Compound; Space group; Functional; Remark; Result
Al3O2Sc9; P-3m1, no. 164; MACE-MPA-0 (machine-learned potential); -; "cell volume 258.3 Å³; number of formula units Z 1"
Ba3Zr2S7; P42/mnm; vdW-DF3-opt2; -; "conventional cell volume 1265 Å³; number of atoms in the cell 48"
AlCNb2 MAX phase; -; PET-OMat-S (machine-learned potential); -; "unit-cell volume (Z = 2) 118.5 Å³; volume per atom 14.82 Å³"
O6Os2Sr; R32, no. 155; DFT-r2SCAN; -; "volume of the unit cell (hexagonal axes, 27 atoms) 340.7 Å³; volume per atom 12.62 Å³"
CrO4SbSr; Pnma, no. 62; PBE+U; -; "volume of the unit cell 479.9 Å³; number of formula units Z 4; volume per atom 17.14 Å³"
CuO6TiV; P21, no. 4; DFT-r2SCAN; -; unit cell volume (18 atoms) 180.4 Å³
CdGeIn2P4; I-42m, no. 121; r²SCAN+rVV10; -; "unit cell volume 381.3 Å³; number of atoms in the cell 16"
Gd3InO6; R-3, no. 148; DFT-HSE06; -; "unit cell volume (hexagonal axes) 902.4 Å³; number of atoms in the cell 60"
KCdWNbO6; F-43m; PET-OMat-S (machine-learned potential); -; "cell volume V (Z = 4) 526.4 Å³; volume per atom 13.16 Å³"
clinopyroxene GeMgO3; C2/c, no. 15; DFT-PBE; -; "unit-cell volume 455.7 Å³; number of formula units Z 8; volume per atom 11.39 Å³"
AlGaIn2P4; P3m1, no. 156; MACE-MPA-0 (machine-learned potential); -; "conventional cell volume 189.8 Å³; number of formula units Z 1; volume per atom 23.73 Å³"
Au2CaS3SnTe; Cm, no. 8; PET-MAD-S 1.6 (machine-learned potential); -; "cell volume 429.5 Å³; number of formula units Z 2"
YNi2Ge; R-3m; DFT-HSE06; -; "unit cell volume (hexagonal axes) 196.3 Å³; number of formula units Z 3"
BaO7Si2Zn2; Cmcm, no. 63; rigid-ion Morse (force field); doubtful: it relaxed to a cell whose proportions differ from the given one's by over 8%; "unit cell volume 648.1 Å³; number of formula units Z 4; volume per atom 13.50 Å³"
Mg2PbS3; P3m1, no. 156; DFT-PBEsol; -; "cell volume 155.4 Å³; number of formula units Z 1; volume per atom 25.89 Å³"
CuO6Sc3; R-3, no. 148; DFT-r2SCAN; -; unit cell volume (hexagonal axes, Z = 6) 678.6 Å³
AuS5SbSn2; P3m1, no. 156; PET-OMAD-S (machine-learned potential); -; "unit cell volume 204.2 Å³; number of formula units Z 1; volume per atom 22.68 Å³"
BrPZn2; R3m, no. 160; DFT (LDA); -; "unit cell volume (hexagonal axes) 267.8 Å³; number of formula units Z 3; volume per atom 22.32 Å³"
Rb4Ge12Si11; Pm-3n; r²SCAN+rVV10; -; "conventional cell volume (54 atoms) 1192 Å³; volume per atom 22.07 Å³"
ilmenite AgO3Sb; -; PET-OMat-S (machine-learned potential); -; unit cell volume (hexagonal axes, Z = 6) 432.2 Å³
Al3GaIn4P8; P-4m2, no. 115; PET-OMat-S (machine-learned potential); -; "conventional cell volume 375.3 Å³; number of atoms in the cell 16"
NbS3Se5W3; P3m1, no. 156; GFN1-xTB (tight binding); -; "cell volume 213.7 Å³; number of formula units Z 1"
Br6CsTlW; P-31c, no. 163; r²SCAN+U+rVV10; -; unit cell volume (18 atoms) 708.1 Å³
Be6Cd2S5Te3; P3m1, no. 156; DFT-PBEsol; -; "unit cell volume 312.2 Å³; number of formula units Z 1"
HfN3NbZr; P3m1, no. 156; PET-OMat-S (machine-learned potential); -; "unit cell volume 69.67 Å³; number of formula units Z 1"
AlCu2Eu; R-3m, no. 166; DFT-r2SCAN; -; "unit cell volume (hexagonal axes) 239.0 Å³; number of formula units Z 3"
C5H9N3; P212121, no. 19; r²SCAN+rVV10; -; "unit cell volume 540.6 Å³; number of atoms in the cell 68"
YZrO2; P4/mmm; r²SCAN+D3(BJ); -; "unit cell volume (Z = 1) 50.80 Å³; volume per atom 12.70 Å³"
Tl2Ba2CaCu2O8; I4/mmm; LAK; -; cell volume V (30 atoms) 462.0 Å³
CuNiRu2; Cm, no. 8; DFT (LDA); -; "cell volume V 95.73 Å³; number of atoms in the cell 8"
CeCl6Cs2; Fm-3m, no. 225; DFT-r2SCAN; -; "unit cell volume 1227 Å³; number of formula units Z 4"
ClCs2F; P4/mbm, no. 127; DFT-PBEsol; -; "unit cell volume (Z = 2) 245.9 Å³; volume per atom 30.73 Å³"